Simulation summary

Calculations on BiTeYb₂ (R-3m, no. 166) with WC yield a computed band gap of 0.0 eV.
Calculations on Ba₃BiSb₂Sc (C2/m, no. 12) with DFT-HSE06 yield a computed band gap of 1.4 eV.
Calculations on InPtScZn (F-43m, no. 216) with DFT-HSE06 yield a computed band gap of 0.0 eV.
Calculations on HfNZr₂ (Cmmm, no. 65) with DFT-HSE06 yield a computed band gap of 0.0 eV.
Calculations on I₃InLiRb (P2₁/m, no. 11) with r2SCAN+rVV10 yield a computed band gap of 3.0 eV.
With DFT-HSE06, we obtain for Cr₂MnSSe₃ (Cm, no. 8) a computed band gap of 1.4 eV.
With DFT-r2SCAN, we obtain for CoCuRu₂Ta₄ (Amm2, no. 38) a computed band gap of 0.0 eV.
Calculations on alpha-GeSe (Pnma) with HSE06 with spin-orbit coupling yield a computed band gap of 1.4 eV. Experimentally, it has a band gap of 1.16 eV (orthorhombic).
With DFT-r2SCAN, we obtain for BiNaSe₂ (R-3m, no. 166) a computed band gap of 1.5 eV.
With DD-r2SCANH with spin-orbit coupling, we obtain for AuGaI4 (I-4) a computed band gap of 3.0 eV.
With DFT-HSE06, we obtain for Li4Ba2SrCaBi4 (C2/m) a computed band gap of 0.8 eV.
With DFT-r2SCAN, we obtain for the (010) GeSi₅ surface (P2₁/m, no. 11) (7.7 Å film with H-terminated surfaces) a computed band gap of 1.4 eV.